Calculated properties

r2SCAN+rVV10 gives CaSb2S4 [R-3m] a cell volume (hexagonal axes, 21 atoms) of 507.4 Å³ and a volume per atom of 24.16 Å³.
GGA-PBEsol predicts that Ni2Cu3 [C2/m, No. 12] has a unit-cell volume of 108.7 Å³, a number of atoms in the cell of 10 and a volume per atom of 10.87 Å³.
r²SCAN gives PbZnS2 [P-4m2, No. 115] a cell volume (4 atoms) of 105.7 Å³.
GGA-PBEsol gives Ba2Cu4Zn5 [C2/m, No. 12] a cell volume V of 430.7 Å³ and a number of formula units Z of 2.
PET-MAD-S 1.6+D3(BJ) (machine-learned potential) predicts that NaLiTiMoO6 [R3, No. 146] has a cell volume (hexagonal axes) of 321.0 Å³ and a number of formula units Z of 3.
r²SCAN gives La3ScPt4 [P4/mmm] a unit-cell volume of 180.6 Å³ and a number of atoms in the cell of 8.
r²SCAN gives CsMgAlF6 [Imma, No. 74] a unit cell volume (Z = 4) of 508.0 Å³.
r2SCAN+U predicts that γ-MnO(OH) has a unit cell volume of 136.5 Å³ and a number of formula units Z of 4.
GFN1-xTB (tight binding) gives NaCl-type InAs a unit-cell volume of 156.1 Å³ and a number of atoms in the cell of 8.
r²SCAN predicts that PtAuSb [C2/m, No. 12] has a cell volume V of 235.6 Å³ and a number of formula units Z of 4.
SOGGA11 predicts that Ag2ZnCd [I-4m2, No. 119] has a unit cell volume of 149.1 Å³ and a number of formula units Z of 2.
r²SCAN gives Pd15Se2 [P4mm, No. 99] a unit cell volume of 274.4 Å³ and a number of formula units Z of 1.
GGA-PBEsol predicts that Lu2HfB6 [R-3m, No. 166] has a unit cell volume (hexagonal axes, Z = 3) of 282.3 Å³ and a volume per atom of 10.46 Å³.
EAM (force field) predicts that MoPt3 [Pmmm, No. 47] has a unit cell volume (4 atoms) of 60.97 Å³.
r2SCAN-L gives ScRu2P2 [I4/mmm, No. 139] a cell volume V (Z = 2) of 148.4 Å³.
r²SCAN predicts that Pb3SnTe2Se2 [C2/m] has a cell volume V (Z = 2) of 503.8 Å³.
GGA-PBEsol predicts that Ba2In2O5 [C2/m, No. 12] has a unit-cell volume of 303.8 Å³ and a number of formula units Z of 2.
r2SCAN+rVV10 predicts that MgGaTlSe2Te2 [C2] has a unit cell volume of 423.1 Å³, a number of atoms in the cell of 14 and a volume per atom of 30.22 Å³.
r2SCAN+rVV10 predicts that CsPbSb [P3m1, No. 156] has a cell volume V of 127.1 Å³ and a number of atoms in the cell of 3.
HISS gives KMgCuS2 [P2/c, No. 13] a conventional cell volume of 241.6 Å³ and a number of atoms in the cell of 10.
GGA-PBEsol gives CuZn5 [R32, No. 155] a cell volume (hexagonal axes, Z = 3) of 238.1 Å³.
GGA-PBEsol gives HfAu4Hg [C2/m, No. 12] a cell volume (12 atoms) of 219.0 Å³ and a volume per atom of 18.25 Å³.
PET-MAD-S 1.6 (machine-learned potential) gives PdPtGe [I-4m2, No. 119] a cell volume of 98.19 Å³ and a number of atoms in the cell of 6.
r2SCAN+U+rVV10 predicts that KNiFeCl6 [P21/m] has a unit cell volume (Z = 2) of 408.6 Å³.